Calculated properties

Os2Tm (P63/mmc, hexagonal) was studied in GGA-PBE, where its cell volume V equals 212.8 Å³ and its number of formula units Z equals 4.

Within PBE+D3(BJ), NbW2MoSe8 (P3m1) is found to have a cell volume V (12 atoms) of 241.6 Å³.

bcc Na was studied in rev-vdW-DF2, where its unit-cell volume (2 atoms) equals 73.23 Å³ and its volume per atom equals 36.62 Å³.

Within r²SCAN, FeBa2F6 (I4/mmm, tetragonal) is found to have a unit cell volume (18 atoms) of 274.1 Å³.

BiSbO4 (P-4m2, tetragonal) was studied in GGA-PBE, where its volume of the unit cell equals 79.79 Å³, its number of atoms in the cell equals 6 and its volume per atom equals 13.30 Å³.

CdAg2SiS3Te (Cm, monoclinic) was studied in HSE, where its unit cell volume equals 392.3 Å³ and its number of formula units Z equals 2.

Within GGA-PBEsol, Ni4Mo (C2/m, monoclinic) is found to have a cell volume V of 115.5 Å³ and a number of formula units Z of 2.

NaLiGa2S4 (I-4) was studied in GAM, where its volume of the unit cell equals 361.3 Å³ and its number of formula units Z equals 2.

Ti8Gd7O26 (P1, triclinic) was studied in r²SCAN+U, where its cell volume V equals 534.6 Å³ and its number of formula units Z equals 1.

Within GGA-PBEsol, Li2TaIr4Al (P4/mmm) is found to have a unit-cell volume (8 atoms) of 106.7 Å³ and a volume per atom of 13.34 Å³.

Within r²SCAN, PdBaGe3 (Fmm2, orthorhombic) is found to have a unit cell volume (Z = 4) of 436.2 Å³.

Within PBEsol+D3(BJ), Al2In3AsSb4 (R3m, rhombohedral) is found to have a unit cell volume (hexagonal axes) of 903.5 Å³ and a number of formula units Z of 3.

KFeO2 (Pbca) was studied in vdW-DF-cx, where its cell volume (Z = 16) equals 972.8 Å³.

MoNbTa4 (Amm2, orthorhombic) was studied in r²SCAN+SOC, where its cell volume equals 210.6 Å³, its number of atoms in the cell equals 12 and its volume per atom equals 17.55 Å³.

Na7AsS2 (I4/mmm, tetragonal) was studied in HSE06+D3, where its unit-cell volume equals 419.4 Å³, its number of formula units Z equals 2 and its volume per atom equals 20.97 Å³.

Within r²SCAN, ZnNi2Ge3 (P-4m2, tetragonal) is found to have a unit-cell volume (6 atoms) of 89.16 Å³.